{"compound": "CsCO₂N₆", "space_group": "P2₁/c", "method": "r²SCAN shifted to the HSE06 gap", "refractive index at 589 nm (along b)": 1.60, "refractive index at 589 nm (perpendicular to the bc plane)": 1.73, "refractive index at 589 nm (along c)": 1.87}
{"compound": "BiV₅O₁₀", "space_group": "C2/m", "method": "r²SCAN+U shifted to the HSE06 gap", "refractive index at 589 nm (along a)": 2.11, "refractive index at 589 nm (perpendicular to the ab plane)": 2.63, "refractive index at 589 nm (along b)": 3.37}
{"compound": "Na₂InCrS₄", "space_group": "P2/m", "method": "r²SCAN shifted to the HSE06 gap", "refractive index at 589 nm (perpendicular to the ab plane)": 2.44, "refractive index at 589 nm (along a)": 2.67, "refractive index at 589 nm (along b)": 2.70}
{"compound": "Be₃(PO₄)₂·2H₂O", "space_group": "C2/c", "method": "r²SCAN shifted to the HSE06 gap", "refractive index at 589 nm (at 37° from c)": 1.54, "refractive index at 589 nm (at 32° from a)": 1.56, "refractive index at 589 nm (along b)": 1.57}
{"compound": "MgNiCo2O6", "space_group": "P-1", "method": "r²SCAN+U shifted to the HSE06 gap", "refractive index at 589 nm (at 32° from c)": 2.45, "refractive index at 589 nm (at 55° from a)": 2.80, "refractive index at 589 nm (at 37° from a)": 3.86}
{"compound": "BaSr₂CoF₈", "space_group": "P2/m", "method": "r²SCAN+U shifted to the HSE06 gap", "refractive index at 589 nm (at 35° from a)": 1.51, "refractive index at 589 nm (along b)": 1.52, "refractive index at 589 nm (at 41° from c)": 1.52}
{"compound": "CaWON₂", "space_group": "P1", "method": "r²SCAN shifted to the HSE06 gap", "refractive index at 589 nm (nearly perpendicular to the ac plane)": 3.14, "refractive index at 589 nm (at 22° from c)": 3.46, "refractive index at 589 nm (at 4° from a)": 3.87}
{"compound": "Ba₃Al₁₀TiO₂₀", "space_group": "C2/m", "method": "r²SCAN shifted to the HSE06 gap", "refractive index at 589 nm (along b)": 1.73, "refractive index at 589 nm (at 3° from a)": 1.73, "refractive index at 589 nm (nearly perpendicular to the ab plane)": 1.78}
{"compound": "CsNaLiAs", "space_group": "P2₁/m", "method": "r²SCAN+rVV10 shifted to the HSE06 gap", "refractive index at 589 nm (along b)": 2.74, "refractive index at 589 nm (at 13° from a)": 2.98, "refractive index at 589 nm (at 11° from c)": 3.25}
{"compound": "Li₃Y₂AlS₆", "space_group": "C2/m", "method": "r²SCAN shifted to the HSE06 gap", "refractive index at 589 nm (perpendicular to the ab plane)": 2.35, "refractive index at 589 nm (along a)": 2.49, "refractive index at 589 nm (along b)": 2.49}
{"compound": "C₁₆H₁₅N", "space_group": "P2₁", "method": "r²SCAN+rVV10 shifted to the HSE06 gap", "refractive index at 589 nm (along b)": 1.63, "refractive index at 589 nm (at 3° from a)": 1.90, "refractive index at 589 nm (nearly perpendicular to the ab plane)": 2.28}
{"compound": "AgPtF5", "space_group": "C2/c", "method": "r²SCAN shifted to the HSE06 gap", "refractive index at 589 nm (at 7° from c)": 1.77, "refractive index at 589 nm (nearly perpendicular to the bc plane)": 1.86, "refractive index at 589 nm (along b)": 2.11}
{"compound": "Cu(C₃H₄O₃N)₂·2H₂O", "space_group": "P1̄", "method": "r²SCAN+rVV10 shifted to the HSE06 gap", "refractive index at 589 nm (at 52° from a)": 1.45, "refractive index at 589 nm (at 30° from c)": 1.65, "refractive index at 589 nm (at 30° from b)": 1.85}
{"compound": "CsAu(SeO₄)₂", "space_group": "C2/m", "method": "r²SCAN shifted to the HSE06 gap", "refractive index at 589 nm (at 31° from c)": 1.72, "refractive index at 589 nm (along b)": 1.95, "refractive index at 589 nm (at 56° from a)": 1.98}
{"compound": "BaMg₂Bi₂", "space_group": "P3̄m1", "method": "r²SCAN+rVV10 shifted to the HSE06 gap", "refractive index at 589 nm (across c)": 4.22, "refractive index at 589 nm (along c)": 4.65}
{"compound": "CuFeBr₂Cl₂", "space_group": "P1", "method": "r²SCAN+U+rVV10 shifted to the HSE06 gap", "refractive index at 589 nm (at 21° from b)": 2.88, "refractive index at 589 nm (at 18° from a)": 2.90, "refractive index at 589 nm (at 46° from c)": 3.61}